{"compound": "Pd(111)–single-layer ZrS3 interface", "method": "r2SCAN+rVV10", "remark": "the sheet didn't stay whole", "Wad (unrelaxed) [J/m²]": 2.19, "interlayer distance [angstrom]": 2.10, "contact work function [eV]": 5.33, "sheet-induced vacuum level shift [eV]": -0.133}
{"compound": "Sr3Co(CN)3", "space_group": "P6_3/m, No. 176", "system": "(0001) surface, top layer Sr3Co(CN)3, then Sr3Co(CN)3, from the bulk band edges", "method": "HSE", "surface electron affinity χ [eV]": 1.13}
{"compound": "Sr4Ti4O11", "space_group": "P4/mmm", "system": "double counting: following, bands: r2scan, kelvin: 600, wavelength: 633", "method": "r2SCAN+DMFT at 600 K with no U on the anions, paramagnetic, from the conductivity under 0.5 eV", "DMFT plasma frequency from the optical conductivity below 0.5 eV [eV]": 2.38}
{"compound": "LiCaTiF6", "space_group": "Cc, No. 9", "method": "r2SCAN+U", "net magnetic moment μ [Bohr magnetons per atom]": 0.11}
{"compound": "YFe8Al4", "space_group": "I4/mmm, No. 139", "method": "r2SCAN + SOC", "magnetocrystalline anisotropy constant [MJ/m³]": 0.043, "magnetocrystalline anisotropy energy [meV per magnetic atom]": 0.0061, "μ₀H_a [T]": 0.089, "magnetic hardness parameter √(K/(μ₀M_s²))": 0.19, "BH_max limit [kJ/m³]": 80, "spin contribution to the magnetization [T]": 1.21}
{"compound": "AlN (aluminum nitride)", "space_group": "P4_2/mnm, No. 136", "observed": "AlN (P63mc): shear modulus = 131 GPa, Young's modulus = 320 GPa (ceramic)", "method": "GGA-PBEsol", "shear modulus (VRH average) [GPa]": 96.88, "E_VRH [GPa]": 248.5, "elastic stiffness coefficient c11 [GPa]": 262.4, "elastic stiffness coefficient c12 [GPa]": 146.1, "elastic stiffness coefficient c13 [GPa]": 128.9}
{"compound": "Ti5NbRu6", "space_group": "Immm, No. 71", "method": "r²SCAN", "ħω_p [eV]": 4.32, "rms Fermi velocity ⟨v_F²⟩^(1/2) [×10⁵ m/s]": 6.21, "ρ0λ product [×10⁻¹⁶ Ω m²]": 16.9, "ħω_p,min [eV]": 4.04, "max. plasma freq. [eV]": 4.56, "ρλ product along the best axis [×10⁻¹⁶ Ω m²]": 15.1}
{"compound": "CuZnSeS", "space_group": "R3m", "method": "r²SCAN", "Zn NQCC (absolute value) [MHz]": 2.55, "frequency of the uppermost Zn NQR line [MHz]": 0.766, "electric field gradient Vzz at Se [×10²¹ V/m²]": 2.41, "asymmetry parameter of the electric field gradient at Se": 0.00, "electric field gradient Vzz at S [×10²¹ V/m²]": -0.53, "asymmetry parameter of the electric field gradient at S": 0.00}
{"compound": "rock-salt indium(III) phosphide", "space_group": "Fm-3m, No. 225", "method": "optB86b-vdW", "DOS within ~0.4 eV of EF [states/eV per atom]": 0.523}
{"compound": "Zn3BeTe4", "space_group": "P-43m, No. 215", "system": "Cr atom occupying a Zn lattice site (CrZn), growth conditions giving the lowest defect formation energy", "method": "r2SCAN+rVV10 with HSE06 band edges", "formation energy (charge +2, Fermi level at VBM) [eV]": 1.18, "formation energy (charge +1, Fermi level at VBM) [eV]": 0.77, "formation energy (charge 0, Fermi level at VBM) [eV]": 0.96, "formation energy (charge -1, Fermi level at VBM) [eV]": 2.31}
{"compound": "Ca2AgZnF8", "space_group": "P-1, No. 2", "method": "r²SCAN", "density of states effective mass for electrons [m_e]": 14, "conduction band effective density of states Nc at 300 K [per cm³]": 1.3e+21, "spacing of the two lowest conduction bands in the spin channel of the CBM [eV]": 3.45, "separation between the spin-up and spin-down conduction band minima [eV]": 3.43, "valence-band hole effective mass [m_e]": 11, "hole DOS effective mass [m_e]": 11}
{"compound": "C34H20CaO8", "space_group": "P-1, No. 2", "method": "r2SCAN+rVV10", "hull distance [meV/atom]": 184, "E_coh per atom [eV per atom]": 5.62, "calculated density [g/cc]": 1.22}
{"compound": "SrZn3Al2", "space_group": "P6/mmm, No. 191", "method": "r²SCAN", "shortest Zn–Al bond length [angstrom]": 2.63, "shortest Sr–Al bond length [angstrom]": 3.26}
{"compound": "Co3C2", "space_group": "Pnma, No. 62", "method": "r²SCAN", "volume [Å³ per atom]": 8.2}
{"compound": "Hf2InB2", "space_group": "Cmmm, No. 65", "system": "with the lattice vectors of Ti2InB2", "method": "HSE", "DOS within ~0.2 eV of EF [states/eV per atom]": 0.225}
{"compound": "B2CS", "space_group": "I-42d, No. 122", "system": "C vacancy (VC), growth conditions giving the lowest defect formation energy", "method": "r2SCAN with HSE06 band edges", "remark": "further charges may be stable", "formation energy with the Fermi level at midgap [eV]": 5.05}
{"compound": "Ag2PSe4", "space_group": "Cmcm, No. 63", "method": "r²SCAN", "phonon free energy Fph(50 K) [meV/atom]": 24, "phonon free energy Fph(100 K) [meV/atom]": 16, "phonon free energy Fph(200 K) [meV/atom]": -13, "phonon free energy Fph(298 K) [meV/atom]": -53, "phonon free energy Fph(600 K) [meV/atom]": -219, "phonon free energy Fph(1000 K) [meV/atom]": -499}
{"compound": "chalcopyrite manganese germanium diphosphide", "method": "B3LYP", "computed minimum direct band gap [eV]": 2.70}
{"compound": "HfZr3Bi2", "space_group": "Cmmm", "method": "r²SCAN", "worst-axis ρ0λ [×10⁻¹⁶ Ω m²]": 27.6}
{"compound": "Ba2AlOsO6", "space_group": "Fm-3m, No. 225", "method": "r2SCAN shifted to the HSE06 gap", "α at 589 nm (direct transitions only) [per μm]": 0.00, "maximum theoretical PV efficiency for a 0.5-micrometer-thick absorber (direct absorption only) [%]": 7.7}
{"compound": "K3MoO(SH)S3", "space_group": "Pmn2_1, No. 31", "method": "r2SCAN+rVV10 and r2SCAN", "maximum TSM electromechanical coupling k² [%]": 0.9, "highest transverse thin-film piezoelectric coefficient e31,f [C/m2]": 0.10, "maximum piezoelectric energy-harvesting figure of merit (FOM) [GPa]": 0.21}
{"compound": "Sc3PbS", "space_group": "Cmcm", "method": "r²SCAN", "heat of formation [eV per atom]": -1.15}
{"compound": "K3DyF6", "space_group": "P-31m", "method": "HSE", "remark": "4f levels left out", "computed minimum direct band gap [eV]": 8.26, "computed fundamental gap including spin–orbit effects [eV]": 8.25}
{"compound": "FeRhIr", "space_group": "P3m1", "method": "r²SCAN", "remark": "metallic, and in good metals electrons carry most of the heat", "bulk-to-shear modulus ratio": 2.26, "vl [km s⁻¹]": 5.28, "transverse sound velocity [km s⁻¹]": 2.79, "Debye velocity [km s⁻¹]": 3.12, "ΘD [K]": 390, "minimum lattice contribution to the thermal conductivity [W/(m·K)]": 1.1}